{"formula": "Mg2ScCr3O6(CO3)2", "sg": "P1", "xc": "r2SCAN meta-GGA", "remark": "the magnetic order is undecided", "magnetization M [Bohr magnetons per atom]": 0.00}
{"formula": "LaNiNb2O7Cl", "sg": "P4/mmm", "xc": "MS-PBEl", "remark": "doubtful: the run may have ended in a false, metastable or unconverged electronic or spin state", "magnetization M [Bohr magnetons per atom]": 0.00}
{"formula": "BaCrP2O7", "sg": "P-1", "xc": "r2SCAN+U", "magnetization M [Bohr magnetons per atom]": 0.00}
{"formula": "Cu2NiO3", "sg": "Pmmn", "xc": "r2SCAN+U", "magnetization M [Bohr magnetons per atom]": 0.00}
{"formula": "Sr6Ca5", "sg": "Immm", "xc": "r2SCAN meta-GGA", "magnetization M [Bohr magnetons per atom]": 0.00}
{"formula": "Ni2FePdO6", "sg": "R3", "xc": "r2SCAN+U", "magnetization M [Bohr magnetons per atom]": 0.20}
{"formula": "CsMgNpF6", "sg": "Imma", "xc": "r2SCAN meta-GGA", "magnetization M [Bohr magnetons per atom]": 0.00}
{"formula": "Sc3Cu2", "sg": "P4/mbm", "xc": "r2SCAN meta-GGA", "magnetization M [Bohr magnetons per atom]": 0.28}
{"formula": "V6Cr5Si", "sg": "Immm", "xc": "r2SCAN meta-GGA", "magnetization M [Bohr magnetons per atom]": 0.08}
{"formula": "SrTiAsF", "sg": "P4/nmm", "xc": "r2SCAN meta-GGA", "magnetization M [Bohr magnetons per atom]": 0.40}
{"formula": "SrYSi2", "sg": "Amm2", "xc": "r2SCAN meta-GGA", "magnetization M [Bohr magnetons per atom]": 0.00}
{"formula": "Ca26RuC27Se9", "sg": "P3m1", "xc": "HSE06 hybrid DFT", "magnetization M [Bohr magnetons per atom]": 0.00}
{"formula": "Ti2FeIr2PdZnGa", "sg": "I212121", "case": "-1.2% uniaxial strain along [100]", "xc": "DFT (PBEsol)", "magnetization M [Bohr magnetons per atom]": 0.04}
{"formula": "AgGaAl", "sg": "F-43m", "xc": "r2SCAN meta-GGA", "magnetization M [Bohr magnetons per atom]": 0.00}
{"formula": "C22H16Cl4CuS18", "sg": "P-1", "xc": "r2SCAN+rVV10", "magnetization M [Bohr magnetons per atom]": 0.02}
{"formula": "FePt2Zn(110) slab", "sg": "P4/mmm", "case": "9.8 Å film", "xc": "mBEEF", "magnetization M [Bohr magnetons per atom]": 0.92}
{"formula": "Rb2CeSnTe4", "sg": "P2/m", "xc": "r2SCAN+rVV10", "magnetization M [Bohr magnetons per atom]": 0.13}
{"formula": "EuZr(BO3)2", "sg": "R-3", "xc": "r2SCAN meta-GGA", "magnetization M [Bohr magnetons per atom]": 0.70}
{"formula": "Sr4SnBiO", "sg": "Cmcm", "xc": "r2SCAN+rVV10", "magnetization M [Bohr magnetons per atom]": 0.00}
{"formula": "Si8C8H3", "sg": "P63", "xc": "r2SCAN meta-GGA", "magnetization M [Bohr magnetons per atom]": 0.00}
{"formula": "NpRu2Ge2", "sg": "I4/mmm", "xc": "r2SCAN meta-GGA", "magnetization M [Bohr magnetons per atom]": 0.79}
{"formula": "NiCo4Ge2", "sg": "R-3m", "case": "+1.5% biaxial strain in the (0001) plane", "xc": "AM05", "magnetization M [Bohr magnetons per atom]": 0.29}
{"formula": "AlSiAsO5", "sg": "C2/c", "xc": "r2SCAN meta-GGA", "magnetization M [Bohr magnetons per atom]": 0.00}
{"formula": "Fe2Co6H", "sg": "Fm-3m", "xc": "r2SCAN meta-GGA", "magnetization M [Bohr magnetons per atom]": 1.78}